According to r²SCAN, Ca2Cu4ZnGa3 [P-4m2] has a ρλ figure of merit along the worst transport axis of 14.3 ×10⁻¹⁶ Ω m².
According to r²SCAN, Hf₅MnSb₂ [I4/mcm] has a ρλ figure of merit along the worst transport axis of 29.0 ×10⁻¹⁶ Ω m² and a current spin polarisation P of -40 %.
According to r²SCAN, N₃Ti₄Zn₃Zr₂ [C2/c] has a ρλ figure of merit along the worst transport axis of 32.3 ×10⁻¹⁶ Ω m² and a current spin polarisation P of -1 %.
At the r²SCAN level, B₂Nb₄PSn [P6̄m2] shows a ρλ figure of merit along the worst transport axis of 22.1 ×10⁻¹⁶ Ω m².
According to r²SCAN, Ca₃Ga₂Ni₇ [R3̄m] has a ρλ figure of merit along the worst transport axis of 23.4 ×10⁻¹⁶ Ω m².
At the r²SCAN level, Ge₄Ho₄InNi₂ [C2/m] shows a ρλ figure of merit along the worst transport axis of 42.8 ×10⁻¹⁶ Ω m².
At the r²SCAN level, Ca₃O₆Ru [R3̄] shows a ρλ figure of merit along the worst transport axis of 116 ×10⁻¹⁶ Ω m² and a current spin polarisation P of 100 %.
According to r²SCAN, Ag₂InSc₈ [C2/m] has a ρλ figure of merit along the worst transport axis of 54.8 ×10⁻¹⁶ Ω m².
According to r²SCAN, Al₄La [Imma] has a ρλ figure of merit along the worst transport axis of 32.6 ×10⁻¹⁶ Ω m².
According to r²SCAN, BRh₄Y [P6/mmm] has a ρλ figure of merit along the worst transport axis of 13.6 ×10⁻¹⁶ Ω m².
At the r²SCAN level, BaSi₄Sr [C222₁] shows a ρλ figure of merit along the worst transport axis of 805 ×10⁻¹⁶ Ω m².
At the r²SCAN level, ScSn₅ [Cmmm] shows a ρλ figure of merit along the worst transport axis of 12.3 ×10⁻¹⁶ Ω m².
According to r²SCAN, AsNiP [P2₁/c] has a ρλ figure of merit along the worst transport axis of 27.6 ×10⁻¹⁶ Ω m².
At the r²SCAN+U level, Ag₂CrF₈H₂ [C2/m] shows a ρλ figure of merit along the worst transport axis of 124 ×10⁻¹⁶ Ω m² and a current spin polarisation P of 100 %.
According to r²SCAN, Al₃NbNi₄ [R3̄m] has a ρλ figure of merit along the worst transport axis of 15.3 ×10⁻¹⁶ Ω m².
At the r²SCAN+rVV10 level, Ag₂CuSbTe₄ [I4̄2m] shows a ρλ figure of merit along the worst transport axis of 70.1 ×10⁻¹⁶ Ω m².
At the r²SCAN level, AlSi₃W₂ [P4mm] shows a ρλ figure of merit along the worst transport axis of 40.2 ×10⁻¹⁶ Ω m².
According to r²SCAN, Pd9CuBi2 [P4/mmm] has a ρλ figure of merit along the worst transport axis of 22.0 ×10⁻¹⁶ Ω m².
At the r²SCAN level, MoNb₂Zr [P4/mmm] shows a ρλ figure of merit along the worst transport axis of 9.43 ×10⁻¹⁶ Ω m².
According to r²SCAN, CaYRh2In4 [Amm2] has a ρλ figure of merit along the worst transport axis of 20.6 ×10⁻¹⁶ Ω m².
At the r²SCAN+rVV10 level, S₈Sb₃Te₂ [C2/m] shows a ρλ figure of merit along the worst transport axis of 834 ×10⁻¹⁶ Ω m².
At the r²SCAN level, MnPt2 [Cmcm] shows a ρλ figure of merit along the worst transport axis of 19.8 ×10⁻¹⁶ Ω m².
According to r²SCAN, Y3AlSi2 [Pnma] has a ρλ figure of merit along the worst transport axis of 75.4 ×10⁻¹⁶ Ω m² and a current spin polarisation P of 14 %.
At the r²SCAN level, Al₄Rh₅Zr [P4/mmm] shows a ρλ figure of merit along the worst transport axis of 22.6 ×10⁻¹⁶ Ω m².